Calculated properties

paracelsian-type SrGa₂Si₂O₈, at 300 K by r2SCAN => cubic anharmonic force as a percentage of the harmonic force at classical thermal displacements 14, four-phonon share of heat-carrying phonon scattering in per cent 11, wave-like tunneling share of κL in percent 11
potassium sodalite (K₄Al₃Si₃O₁₂Cl), at 300 K by r2SCAN => cubic anharmonic force as a percentage of the harmonic force at classical thermal displacements 14, four-phonon share of heat-carrying phonon scattering in per cent 9, wave-like tunneling share of κL in percent 23
calcium oxide [P6₃/mmc], at 600 K by r2SCAN => cubic anharmonic force as a percentage of the harmonic force at classical thermal displacements 23, four-phonon share of heat-carrying phonon scattering in per cent 12, wave-like tunneling share of κL in percent 1
Ca₂Pd₃O₈ [C2/m], at 300 K by r2SCAN => cubic anharmonic force as a percentage of the harmonic force at classical thermal displacements 14, four-phonon share of heat-carrying phonon scattering in per cent 3, wave-like tunneling share of κL in percent 1
SnP2Se3S3 [R3], at 600 K by r2SCAN+rVV10 => cubic anharmonic force as a percentage of the harmonic force at classical thermal displacements 23, four-phonon share of heat-carrying phonon scattering in per cent 14, wave-like tunneling share of κL in percent 7
Ca₂Zn₂P₃ [C2/m], at 600 K by r2SCAN => cubic anharmonic force as a percentage of the harmonic force at classical thermal displacements 30, four-phonon share of heat-carrying phonon scattering in per cent 12, wave-like tunneling share of κL in percent 19
MgFeP₂O₇ [P1̄], at 600 K by r2SCAN+U => cubic anharmonic force as a percentage of the harmonic force at classical thermal displacements 19, four-phonon share of heat-carrying phonon scattering in per cent 16, wave-like tunneling share of κL in percent 25
Ru₂TiGe [Fm3̄m], at 300 K by r2SCAN => cubic anharmonic force as a percentage of the harmonic force at classical thermal displacements 11, four-phonon share of heat-carrying phonon scattering in per cent 8, wave-like tunneling share of κL in percent 0.00
MgFeIrO6 [P-31c], at 300 K by r2SCAN+U => cubic anharmonic force as a percentage of the harmonic force at classical thermal displacements 17, four-phonon share of heat-carrying phonon scattering in per cent 4, wave-like tunneling share of κL in percent 5
minrecordite (CaZn(CO₃)₂), at 600 K by r2SCAN => cubic anharmonic force as a percentage of the harmonic force at classical thermal displacements 19, four-phonon share of heat-carrying phonon scattering in per cent 22, wave-like tunneling share of κL in percent 27
IrPSe [Pca2₁], at 300 K by r2SCAN => cubic anharmonic force as a percentage of the harmonic force at classical thermal displacements 9, four-phonon share of heat-carrying phonon scattering in per cent 2, wave-like tunneling share of κL in percent 0.00
La₂TiS₅ [Pnma], at 600 K by r2SCAN => cubic anharmonic force as a percentage of the harmonic force at classical thermal displacements 21, four-phonon share of heat-carrying phonon scattering in per cent 9, wave-like tunneling share of κL in percent 28